r2SCAN meta-GGA run on LaAu2Zn2 (P4/nmm) finished: volume of the conventional unit cell = 206.9 Å³, number of atoms in the cell = 10
r2SCAN meta-GGA run on Mo₅Rh₆Pd (Immm) finished: cell volume (24 atoms) = 346.8 Å³
r2SCAN+U+rVV10 run on Rb₂MnTiCl₆ (C2/m) finished: cell volume V (20 atoms) = 522.2 Å³, volume per atom = 26.11 Å³
r2SCAN meta-GGA run on Sc2Ir2Zn (C2/c) finished: volume of the unit cell (Z = 4) = 355.0 Å³
r2SCAN meta-GGA run on MgZn3S2Se2 (R3m) finished: unit cell volume (hexagonal axes, 24 atoms) = 526.4 Å³, volume per atom = 21.93 Å³
r2SCAN+D3(BJ) run on SiSSe (P3m1) finished: volume of the unit cell (Z = 1) = 59.39 Å³
r2SCAN meta-GGA run on Pd₂SO (Fmmm) finished: unit-cell volume = 494.9 Å³, number of formula units Z = 8
r2SCAN meta-GGA run on Ba₂Mg₄PtHg₃ (P4mm) finished: cell volume V (10 atoms) = 268.3 Å³
DFT (PBEsol) run on KNa₂AsO₄ (I4̄2m) finished: conventional cell volume = 241.4 Å³, number of atoms in the cell = 16
vdW-DF3-opt2 run on C₅H₁₄ClN₃ (P2₁/c) finished: conventional cell volume = 778.1 Å³, number of formula units Z = 4, volume per atom = 8.458 Å³
PET-OMAD-S (machine-learned potential) run on ZrTiC₂ (Pmmn) (remark: doubtful: it relaxed to a cell whose proportions differ from the given one's by over 8%) finished: cell volume = 89.00 Å³, number of formula units Z = 2, volume per atom = 11.12 Å³
r2SCAN meta-GGA run on HfTi3N2 (P4mm) finished: unit cell volume = 78.14 Å³, number of atoms in the cell = 6, volume per atom = 13.02 Å³
r2SCAN meta-GGA run on Ho₂Rh₁₂As₇ (P3̄) finished: unit cell volume (Z = 1) = 328.9 Å³
DFT (PBE) run on CsCl (Pm3̄m) finished: cell volume (Z = 1) = 74.40 Å³
MEAM (force field) run on Pd2Ni5 (C2/m) finished: conventional cell volume (Z = 2) = 171.2 Å³, volume per atom = 12.23 Å³
r2SCAN+rVV10 run on LaBi₂ (Cmcm) finished: conventional cell volume = 383.6 Å³, number of formula units Z = 4, volume per atom = 31.97 Å³